compound, space group, method, remark, result
Mn2Rh3In, Cmmm, DFT-r2SCAN, -, total spin moment 0.00 μB per formula unit
Ta4BeB3, Pmm2, DFT-r2SCAN, -, total magnetic moment 0.00 μB per formula unit
Cs2MnZrNb2O6F6, C2/m, r2SCAN+U+rVV10, -, magnetic moment per formula unit 0.00 μB
Sr7CaCo2Fe6O24, Amm2, r2SCAN+U, -, net magnetic moment 30.0 μB/formula unit
Sn2NiF6, P-3, DFT-HSE06, other calculations of this phase find no net moment, net magnetic moment 2.00 μB per formula unit
Cs2Cd2IBr5, I422, r2SCAN+rVV10, -, total spin moment 0.00 μB per formula unit
cubic KCdF3, Pm-3m, PBE0, -, total magnetic moment 0.00 μB per formula unit
CdZn4S5, P63mc, DFT-r2SCAN, -, total magnetic moment per formula unit 0.00 μ_B
BaB2O4, I422, DFT-r2SCAN, -, magnetic moment per formula unit 0.00 μB
SrAlGeH, P3m1, DFT-r2SCAN, -, net moment per formula unit 0.00 μB
LiY2Al2O5S2, Immm, DFT-r2SCAN, the magnetic order is undecided, total spin moment 0.73 μB/formula unit
Na5MnO4, Pmn21, r2SCAN+U, -, total spin moment 0.00 μB/formula unit